Q: What does r2SCAN+U give for DyV2O4 [I41md]?
A: The unit cell volume (Z = 4) is 342.4 Å³.

Task: estimate the r2SCAN+rVV10 result for ZnIrHfMg [F-43m].
Answer: unit cell volume 261.2 Å³ and number of formula units Z 4

Q: What does r²SCAN give for AlGaInN3 [Cm]?
A: The unit-cell volume (Z = 2) is 147.6 Å³ and the volume per atom is 12.30 Å³.

Task: estimate the r2SCAN+rVV10 result for In3Se4S [Cm].
Answer: conventional cell volume (48 atoms) 1289 Å³

Q: What does GGA-PBEsol give for Pb3NBi [P63/mmc]?
A: The cell volume (Z = 2) is 252.0 Å³.

Task: estimate the MS2 result for In2AuBaSi [I4mm].
Answer: conventional cell volume (Z = 2) 246.7 Å³

Q: What does SevenNet-l3i5+D3(BJ) (machine-learned potential) give for YLu2LaO6 [Pm]?
A: The cell volume (Z = 1) is 137.5 Å³.

Q: What does GGA-PBE give for Rh4Mn3Si3 [Cmc21]?
A: The cell volume is 557.6 Å³, the number of atoms in the cell is 40 and the volume per atom is 13.94 Å³.

Task: estimate the SevenNet-0 (machine-learned potential) result for copper(I) oxide (Cu2O) [Pn-3m].
Answer: unit cell volume 78.49 Å³ and number of atoms in the cell 6

Task: estimate the HSE result for NaCaLaBr6 [P3].
Answer: unit cell volume (9 atoms) 255.3 Å³

Q: What does r²SCAN give for EuLuSi4N7 [P63mc]?
A: The volume of the conventional unit cell (Z = 2) is 300.0 Å³ and the volume per atom is 11.54 Å³.

Task: estimate the PET-OMat-S (machine-learned potential) result for Al5ScAs5Se [P1].
Answer: volume of the unit cell 230.9 Å³, number of formula units Z 1 and volume per atom 19.24 Å³

Q: What does PBE+D3(BJ) give for GeSSe [P3m1]?
A: The cell volume (3 atoms) is 62.06 Å³.

Task: estimate the GGA-PBE result for Al4PAs3 [Cm].
Answer: conventional cell volume 365.6 Å³ and number of atoms in the cell 16

Q: What does MACE-MPA-0 (machine-learned potential) give for Ru2AlB2 [P4/mbm] (remark: doubtful: it relaxed to a cell whose proportions differ from the given one's by over 8%)?
A: The volume of the unit cell is 101.2 Å³ and the number of formula units Z is 2.

Task: estimate the PET-OMat-S (machine-learned potential) result for nickel monosulfide (NiS) [P42/mmc].
Answer: cell volume (Z = 2) 63.35 Å³ and volume per atom 15.84 Å³

Q: What does GGA-PBEsol give for NbLi3S4 [P-43m]?
A: The unit cell volume is 217.5 Å³ and the number of atoms in the cell is 8.

Task: estimate the SevenNet-l3i5 (machine-learned potential) result for In5CuSe8 [F-43m].
Answer: cell volume V (Z = 4) 1483 Å³

Task: estimate the DFT-LDA result for manganese monosilicide (MnSi) [Pm-3m].
Answer: cell volume 20.83 Å³, number of formula units Z 1 and volume per atom 10.41 Å³

Task: estimate the GGA-PBE result for HfZrO4 [Pmmn].
Answer: volume of the unit cell (12 atoms) 137.3 Å³

Q: What does r²SCAN give for InBH4 [Cmcm]?
A: The volume of the conventional unit cell (Z = 4) is 292.3 Å³.

Q: What does SevenNet-l3i5 (machine-learned potential) give for Sc3As2Se [P-3m1]?
A: The conventional cell volume is 125.5 Å³ and the number of formula units Z is 1.

Task: estimate the PBE+D3(BJ) result for PbO-type iron(II) telluride.
Answer: unit-cell volume 81.50 Å³, number of formula units Z 2 and volume per atom 20.38 Å³

Task: estimate the GGA-PBE result for hafnia (HfO2) [Pca21].
Answer: volume of the unit cell (12 atoms) 136.6 Å³

Task: estimate the HISS result for Ca7Bi3O2 [I4/mmm].
Answer: volume of the unit cell 609.7 Å³, number of formula units Z 2 and volume per atom 25.40 Å³

Task: estimate the r²SCAN result for Fe6NbP4 [P-6m2].
Answer: unit-cell volume 129.0 Å³, number of atoms in the cell 11 and volume per atom 11.73 Å³

Q: What does GGA-PBEsol give for L10 GaMn?
A: The unit cell volume (Z = 1) is 25.84 Å³.

Q: What does SevenNet-l3i5 (machine-learned potential) give for SnAl2SrO6 [R32]?
A: The cell volume (hexagonal axes) is 322.3 Å³, the number of formula units Z is 3 and the volume per atom is 10.74 Å³.

Q: What does EAM (force field) give for CuAg5 [Cmmm]?
A: The unit cell volume is 194.9 Å³ and the number of atoms in the cell is 12.

Task: estimate the HSEsol result for beta-Cu2HgI4 [I-42m].
Answer: volume of the unit cell (14 atoms) 449.7 Å³

Q: What does SCAN give for Au3Hf [Pmmn]?
A: The unit-cell volume is 139.8 Å³ and the number of formula units Z is 2.

Task: estimate the DFT-LDA result for PdPt2NiSi4 [Pm].
Answer: volume of the unit cell (8 atoms) 110.9 Å³ and volume per atom 13.86 Å³